Computed values

Within DFT-HSE06, antisite Zn on the Cu sublattice in stannite Cu2ZnGeSe4 (space group I-42m) is found to have a (+/0) level relative to the valence band maximum of 0.93 eV and a (+/0) level's depth below the conduction band minimum of 0.00 eV.

Nd2USe5 (space group Pnma) was studied in r²SCAN+rVV10, where its electron m* (∥ b) equals 0.96 m_e, its electron effective mass along [100] equals 1.5 m_e and its effective electron mass in the c direction equals 2.1 m_e.

Interstitial H in Nb3SiC (space group Cmcm) was studied in DFT-r2SCAN, where its binding energy of a single interstitial H atom equals 0.04 eV, its volume occupied by a single inserted H atom equals 1.9 Å3 and its change in total magnetization of the cell upon insertion of one H atom equals 0.00 μB.

Cr2 F2 Li3 O8 P2 (space group P-1) was studied in r²SCAN+U, where its electron band mass equals 5.40 m_e.

Within r²SCAN+U, Ac2 O6 Sc1 V1 (space group P21/c) is found to have an average QTAIM charge of Sc of 2.05 e, an average QTAIM charge of Ac of 2.26 e, an average QTAIM charge of V of 1.94 e and an average QTAIM charge of O of -1.42 e.

CFN (space group Imm2) (at 1 GPa) was studied in rVV10, where its calculated band gap equals 5.3 eV.

Cr1 Gd1 O4 (space group I4122) was studied in r²SCAN + spin-orbit coupling, where its local orbital moment on Cr for spin quantisation along the c axis equals -0.015 μB and its orbital magnetic moment of chromium with spins along the a axis equals -0.016 μB.

ThOS (001) (P4/nmm)/InGaSb2 (001) (P-4m2) [zincblende (100)] was studied in r²SCAN+rVV10, where its work of separation equals 0.37 J/m², its shortest interfacial contact distance equals 2.80 angstrom and its interfacial dipole energy equals 0.50 eV.